Computed values

| Formula | Symmetry | System | Method | Remark | Result |
|---|---|---|---|---|---|
| HfTiS4 (hafnium titanium sulfide) | C2/m | - | r²SCAN+rVV10 | - | electron mass (along b) 0.37 m_e; electron mass (at 10° from the normal to the ab plane) 1.0 m_e; electron mass (at 10° from a) 2.4 m_e |
| intermetallic Zr2Pd4Zn3 | C2/m | - | r²SCAN | - | calculated band gap 0.00 eV |
| Sr4Au2N (strontium gold nitride) | I4/mmm | - | r²SCAN | - | electrons per atom (filled shells, Au 5d) 9.9; band centre from the Fermi level (filled shells, Au 5d) -4.44 eV; electrons per atom (filled shells, N 2p) 4.9; band centre from the Fermi level (filled shells, N 2p) -1.63 eV |
| Mg2Ag3Ga | Cmmm | interstitial He | r²SCAN | - | binding energy of one added He atom -2.20 eV; volume that one added He atom takes up 24.5 Å³; change of the cell's net moment with one He atom added 0.00 μB |
| intermetallic ScTi3 | Pmm2 | - | r²SCAN | - | Curie Weiss temperature 74 K |
| Au2GeBi | R3m | - | r²SCAN | - | electrons per atom (filled shells, Au 5d) 9.6; band centre from the Fermi level (filled shells, Au 5d) -4.72 eV; electrons per atom (filled shells, Ge 4s) 1.7; band centre from the Fermi level (filled shells, Ge 4s) -8.26 eV; electrons per atom (filled shells, Ge 4p) 2.8; band centre from the Fermi level (filled shells, Ge 4p) -3.80 eV |
| La2InGe (lanthanum indium germanide) | Amm2 | - | r²SCAN | metallic, and in good metals electrons carry most of the heat | electronic thermal conductivity by Wiedemann Franz at 300 K 6.3 W/(m K); bulk over shear modulus 1.67; longitudinal sound speed 4.03 km/s; transverse sound speed 2.33 km/s; mean sound speed 2.58 km/s; Debye temperature 248 K; minimum lattice thermal conductivity 0.50 W/(m K) |
| amorphous Ge34As30Te22Se14 | - | - | r²SCAN+rVV10 | a learned potential made the glass | density 5.092 g/cm³; Young's modulus 30.757 GPa; mean coordination 2.993; mean bond length 2.537 Å; formation energy 0.028 eV/atom |